Calculated properties

formula	space group	method	result
Ca2HgO2I2	C2/m	r²SCAN	volume of the conventional unit cell 341.4 Å³; number of atoms in the cell 14; volume per atom 24.38 Å³
Ti4Ir3	P-1	r²SCAN	volume of the unit cell 209.1 Å³; number of atoms in the cell 14; volume per atom 14.93 Å³
hexagonal InScSe2	P6_3/mmc	r2SCAN-L	unit-cell volume 204.0 Å³; number of formula units Z 2
monoclinic MnMg2N2	C2/m	r²SCAN	volume of the unit cell 236.6 Å³; number of atoms in the cell 20